Simulation summary

At the PBEsol level, ZrCuGeSi (P4/nmm) shows a conventional cell volume (8 atoms) of 125.0 Å³.
At the PET-MAD-S 1.6 (machine-learned potential) level, NaCu2SbS4 (I-42m) shows a conventional cell volume (16 atoms) of 346.3 Å³.
At the EAM (force field) level, CoAl2 (Fm-3m) shows a conventional cell volume of 178.2 Å³, a number of formula units Z of 4 and a volume per atom of 14.85 Å³.
According to vdW-DF3-opt2, beta-PbO (Pbcm) has a conventional cell volume (Z = 4) of 157.1 Å³ and a volume per atom of 19.64 Å³.
According to PET-MAD-S 1.6 (machine-learned potential), YAl5N6 (P-3m1) has a conventional cell volume (12 atoms) of 111.3 Å³.
At the GFN1-xTB (tight binding) level, In2Al2P3As (R3m) shows a conventional cell volume (hexagonal axes) of 576.7 Å³, a number of formula units Z of 3 and a volume per atom of 24.03 Å³.
At the PBEsol level, RhO2 (P42/mnm) shows a conventional cell volume of 61.38 Å³ and a number of atoms in the cell of 6.
According to r2SCAN, 4H-AlN (P6_3mc) has a conventional cell volume of 83.36 Å³ and a number of atoms in the cell of 8.
According to PBEsol, In3BP2As2 (Amm2) has a conventional cell volume (Z = 2) of 364.6 Å³.
According to r2SCAN, In3Ga4P4As3 (R3m) has a conventional cell volume (hexagonal axes) of 993.8 Å³ and a number of atoms in the cell of 42.
According to rev-vdW-DF2, B3N2As (Fmm2) has a conventional cell volume of 284.8 Å³, a number of formula units Z of 4 and a volume per atom of 11.87 Å³.
According to r2SCAN, YCu2Al2 (Fmmm) has a conventional cell volume of 347.0 Å³ and a number of formula units Z of 4.
According to TM, NbV2Al (I4/mmm) has a conventional cell volume of 240.0 Å³ and a number of formula units Z of 4.
At the MS1 level, LiAgSe (Pmn2_1) shows a conventional cell volume (Z = 2) of 119.7 Å³ and a volume per atom of 19.94 Å³.
According to r2SCAN, CaZrV2O8 (I-4m2) has a conventional cell volume of 301.9 Å³, a number of formula units Z of 2 and a volume per atom of 12.58 Å³.
At the r2SCAN level, NbSi3C2Ge2 (Amm2) shows a conventional cell volume (Z = 2) of 252.4 Å³.
At the PBEsol level, wurtzite MnN shows a conventional cell volume (Z = 2) of 38.01 Å³.
At the r2SCAN level, BaSrSi3O8 (P2_1/c) shows a conventional cell volume (52 atoms) of 792.5 Å³ and a volume per atom of 15.24 Å³.
According to r2SCAN, GaNbO4 (Cmcm) has a conventional cell volume (24 atoms) of 300.4 Å³.
According to r2SCAN+rVV10, C15H17N3 (P-1) has a conventional cell volume (Z = 2) of 611.1 Å³.
According to PBE, BiPd (R-3m) has a conventional cell volume (hexagonal axes, Z = 3) of 135.2 Å³ and a volume per atom of 22.54 Å³.
At the PBEsol level, AsTaS4 (Cmmm) shows a conventional cell volume of 247.3 Å³, a number of atoms in the cell of 12 and a volume per atom of 20.61 Å³.
According to TM, HgMg3Te4 (Amm2) has a conventional cell volume of 536.0 Å³ and a number of atoms in the cell of 16.
At the r2SCANh level, BaZn2O3 (Cmc2_1) shows a conventional cell volume (Z = 4) of 355.7 Å³ and a volume per atom of 14.82 Å³.